First-principles data

compound; symmetry; system; theory; remark; result
CsPb2PuO6; R3; -; r2SCAN meta-GGA; -; "computed minimum vertical gap between the valence and conduction bands 1.60 eV; computed electronic band gap E_g with SOC included 1.10 eV"
hexagonal Zr3GaN2; P63/mmc; -; r2SCAN meta-GGA; -; "shear modulus μ 114 GPa; tensile modulus 282 GPa"
tetragonal HfCa2O4; I4/mmm; -; MACE-MPA-0 (machine-learned potential); -; volume per atom 14 Å³/atom
hexagonal AuTi4SiC2; P-6m2; -; DFT (PBEsol); -; "lowest zone-centre optic mode frequency (negative when imaginary) 67.21 cm^-1; ρ_ab (phonon-limited, 300 K) 33.86 μΩ cm; e-ph resistivity at 300 K (I ∥ c) 68.81 μΩ cm; electron-phonon coupling constant λ 0.470; electron mean free path at 300 K 5.201 nm"
Mo3C2; Pmn21; (011) surface; r2SCAN meta-GGA; -; specific surface energy 2.6 J m-2
tetragonal NiCoSc2C; P4/mmm; -; r2SCAN meta-GGA; -; net magnetic moment μ 0.3 Bohr magnetons per atom
tetragonal ordered Mg0.75Cd0.25Te; P-4m2; Te antisite on the Cd site; HSE06 hybrid DFT; further charges may be stable; "E(+2/+1) - E_VBM 0.38 eV; E_CBM - E(+2/+1) 2.40 eV; E(+1/0) - E_VBM 0.74 eV; donor ionization energy (+1/0) 2.03 eV; E(0/-2) - E_VBM 1.74 eV; E_CBM - E(0/-2) 1.03 eV"
triclinic V4GaCu3O14; P1; -; r2SCAN+U; -; "J_s 0.081 T; spin polarization ratio at the Fermi level -100 %"
LiRu2Si; Fm-3m; -; r2SCAN meta-GGA; -; E_f -0.3 eV/atom
triclinic TiFeF6; P-1; -; r2SCAN+U; -; volume per atom 13 Å³/atom
pyrite-type SnO2; Pa-3; Be substituting for Sn, 1 in 16; r2SCAN meta-GGA; -; "cell spin magnetic moment 2 Bohr magnetons; max. atomic spin moment m_s 0.709 Bohr magnetons"
In0.3125Al0.6875P/In0.3125Al0.6875P0.875Sb0.125 on In0.3125Al0.6875P(001); -; -; HSE06 with spin–orbit coupling; -; "conduction band offset of In0.3125Al0.6875P0.875Sb0.125 with respect to In0.3125Al0.6875P -0.002 eV; valence band offset of In0.3125Al0.6875P with respect to In0.3125Al0.6875P0.875Sb0.125 -0.504 eV; computed band gap of In0.3125Al0.6875P 2.186 eV; computed band gap of In0.3125Al0.6875P0.875Sb0.125 1.680 eV"
La3Ta2N5Se2; I4/mmm; -; r2SCAN meta-GGA; -; "V_zz at the Ta nucleus 36.7 ×10²¹ V/m²; (V_xx − V_yy)/V_zz at the Ta site 0.00; Ta NQCC (absolute value) 2816 MHz; max. NQR freq. (Ta) 604 MHz; V_zz at the Se nucleus 6.68 ×10²¹ V/m²; (V_xx − V_yy)/V_zz at the Se site 0.00"
rhombohedral GaGe2As; R3m; -; r2SCAN meta-GGA; -; "density 5.26 g/cc; E_hull (compound itself excluded from the hull) 38 meV/atom; cohesive energy (E_coh) 3.56 eV/atom"
orthorhombic HfCuAgSe3; Cmcm; -; r2SCAN shifted to the HSE06 gap; -; "static refractive index n(0) 3.33; high-frequency dielectric constant 11.1; optical constant n at 589 nm 4.06; birefringence Δn at long wavelengths 0.355; birefringence value (Δn) at λ = 589 nm 1.000; photon energy at which the direct absorption coefficient reaches 1 μm⁻¹ 1.11 eV"
triclinic PbCs2O2; P-1; -; r2SCAN+rVV10; -; E_f -1.4 eV/atom
tetragonal AgPd2Ti2; P4/mbm; -; r2SCAN+D3(BJ)-ATM; -; mean density of states in a window of roughly ±0.2 eV centred on E_F 0.809 states/eV per atom
monoclinic Ni2PbF9; C2; -; r2SCAN+U; -; "electron effective mass for density of states calculations 5.4 m_0; effective density of states in the conduction band at 300 K 3.1e+20 cm^-3; spacing of the two lowest conduction bands in the spin channel of the CBM 0.10 eV; hole effective mass m_p* 15 m_0; effective hole mass for density of states calculations 8.2 m_0; N_v at 300 K 5.9e+20 cm^-3"
monoclinic C8H12Br4CuN6; P21/c; -; r2SCAN+rVV10; -; "copper 3d occupation number per atom 9.4; occupied Cu 3d band centre relative to the VBM -1.90 eV; carbon 2p occupation number per atom 2.3; occupied C 2p band centre relative to the VBM -6.17 eV; nitrogen 2p occupation number per atom 3.4; occupied N 2p band centre relative to the VBM -5.77 eV"
MnSiO3 clinopyroxene; -; O(1s) photoemission peak, reference: IrO2, in space group 136; r2SCAN meta-GGA; -; "binding energy with respect to the top of the valence band 531.11 eV; BE shift 1.11 eV; initial-state shift -1.36 eV; BE shift due to core-hole screening 2.47 eV"
tetragonal BiIn; P4/nmm; neutral In-site vacancy, μ_In at the In-rich limit; r2SCAN+rVV10; ends as Bi on In's site beside a vacancy of Bi; energy of formation 1.1 eV
tetragonal CoVZrSi2; I-4m2; -; PBEsol+DMFT; -; computed energy gap 0.0 eV
trigonal Ga2AlPd2Y; P-3m1; in the unit cell of YPd2ZnGa2; DFT (PBEsol); -; "mean density of states in a window of roughly ±0.2 eV centred on E_F 0.462 states/eV per atom; free-carrier plasma energy averaged over all directions 5.322 eV; ħω_p,ab 5.498 eV; ħω_p,c 4.952 eV; direction-averaged ρλ 11.52 10⁻¹⁶ Ω m²; resistivity–mean free path product in the basal plane 10.87 10⁻¹⁶ Ω m²"
tetragonal Cu2Tl2KF7; I4/mmm; -; r2SCAN+U; -; "average Bader charge of K 0.90 e; average Bader charge of Tl 0.87 e; average Bader charge of Cu 1.44 e; average Bader charge of F -0.79 e"